thallium copper cadmium bromide Tl₂CuCdBr₅ (space group No. 36); r2SCAN+rVV10; electrons per atom (filled shells, Tl 6s): 2.0; band centre from the valence band top (filled shells, Tl 6s): -4.70 eV; electrons per atom (filled shells, Tl 6p): 0.9; electrons per atom (filled shells, Cu 3d): 9.9; band centre from the valence band top (filled shells, Cu 3d): -0.82 eV; electrons per atom (filled shells, Cd 4d): 10
potassium actinium scandium sulfide K₃Ac₂ScS₆ (space group No. 12); r2SCAN+rVV10; electron mass (along b): 0.62 m_e; electron mass (at 10° from [101]): 0.69 m_e; electron mass (at 7° from [10−1]): 1.1 m_e
Ga₄InAsP₄ (space group No. 160); hybrid DFT (HSE06); electron effective mass: 0.14 m_e
scandium magnesium ruthenium antimonide ScMgRuSb (space group No. 216), (3 1 1) surface; DFT (r2SCAN) (remark: may be polar); surface energy: 0.61 J/m2